Simulation summary

Formula & Symmetry & Case & Method & Result \\
\hline
Sr₄Fe₃RuO₁₂(100) & P4/mmm & a half layer of O termination above Sr₂FeRuO₂ and, on the other side, a half layer of O termination above Sr₂Fe₂O₂ & DFT-r2SCAN & avg. surface energy γs 1.18 J/m²; average isotropic surface stress (positive = tensile) 0.7 N/m \\
Zr₃GaN(010) & Cmcm & 2 Ga termination above 2 Zr and, on the other side, 2 Zr termination above Zr & DFT-r2SCAN & avg. surface energy γs 2.18 J/m²; average isotropic surface stress (positive = tensile) 1.6 N/m \\
α-YbPdSn(101̄0) & - & YbPdSn termination above Sn and, on the other side, Sn termination above Pd & DFT-r2SCAN & avg. surface energy γs 1.12 J/m²; average isotropic surface stress (positive = tensile) 0.9 N/m \\
Ag₂MgSnS₄(112) & I4̄ & a half layer of S termination above 2 S and Ag₂MgSn and, on the other side, a half layer of S termination above Ag₂MgSn & DFT-r2SCAN & avg. surface energy γs 0.56 J/m²; E − E_VBM of occupied surface states 0.50 eV; average isotropic surface stress (positive = tensile) 0.0 N/m \\